Calculated properties

Formula  Symmetry  Functional  Result
TiRuTe  F$\bar{4}$3m  PET-OMat-S (machine-learned potential)  unit cell volume 230.6 Å³; number of formula units Z 4; volume per atom 19.21 Å³
W$_{2}$SiGe  Pmmm  GGA-PBEsol  cell volume V 59.22 Å³; number of formula units Z 1
CaZnAl$_{2}$  Cmcm  r²SCAN  conventional cell volume 314.7 Å³; number of atoms in the cell 16
Au3In  Pm-3m  r²SCAN  conventional cell volume (Z = 1) 73.71 Å³
MgHfPd$_{2}$  P4/mmm  MACE-MPA-0 (machine-learned potential)  conventional cell volume 70.15 Å³; number of atoms in the cell 4
InGaAs$_{2}$  P3m1  GGA-PBEsol  volume of the unit cell 101.6 Å³; number of formula units Z 1
SnSi$_{2}$C$_{3}$  P3m1  GGA-PBE  unit cell volume 148.8 Å³; number of atoms in the cell 12; volume per atom 12.40 Å³
Sr$_{8}$Co$_{4}$Fe$_{4}$O$_{23}$  Imm2  r2SCAN+U  cell volume (78 atoms) 910.3 Å³
ZnC2  P-3m1  r2SCAN+rVV10  conventional cell volume (6 atoms) 68.46 Å³; volume per atom 11.41 Å³
HfTaIr$_{4}$Zn$_{2}$  P4/mmm  GGA-PBEsol  conventional cell volume 119.7 Å³; number of formula units Z 1
Pt$_{4}$InBi$_{3}$  P$\bar{6}$m2  r²SCAN  conventional cell volume (Z = 1) 178.1 Å³
LiCuSe  P4/nmm  r²SCAN  volume of the unit cell 99.36 Å³; number of atoms in the cell 6; volume per atom 16.56 Å³
Y3NO3  R-3m  r2SCAN+rVV10  unit cell volume (hexagonal axes, 42 atoms) 655.5 Å³; volume per atom 15.61 Å³
CdZn3SSe3  Cm  HSE  volume of the unit cell (16 atoms) 378.4 Å³
Ti$_{2}$IBr$_{3}$  Pmn2$_{1}$  r2SCAN+rVV10  unit cell volume 337.3 Å³; number of formula units Z 2
Ta$_{7}$W  Cmmm  TM  cell volume V (16 atoms) 281.9 Å³
CuTe$_{2}$Se$_{2}$  C2/c  r2SCAN+rVV10  unit cell volume 518.8 Å³; number of formula units Z 4
CdAs$_{2}$  I4$_{1}$22  GGA-PBEsol  unit cell volume (12 atoms) 294.1 Å³
Zr$_{3}$Ge$_{2}$C$_{2}$  R$\bar{3}$m  r²SCAN  volume of the conventional unit cell (hexagonal axes) 337.9 Å³; number of atoms in the cell 21
Ag$_{2}$Pt$_{5}$  I4/mmm  GGA-PBEsol  unit cell volume (14 atoms) 215.9 Å³
ilmenite-type CaSnO$_{3}$  -  GGA-PBEsol  volume of the conventional unit cell (hexagonal axes) 399.6 Å³; number of atoms in the cell 30
Sc$_{5}$AgSe$_{4}$S$_{4}$  Imm2  N12  cell volume (Z = 2) 632.8 Å³
Pd$_{2}$CuSn$_{2}$  P$\bar{3}$m1  PET-OMat-S (machine-learned potential)  conventional cell volume 95.09 Å³; number of atoms in the cell 5
Ni$_{2}$Ir  Cmcm  r²SCAN  volume of the unit cell 142.9 Å³; number of atoms in the cell 12; volume per atom 11.91 Å³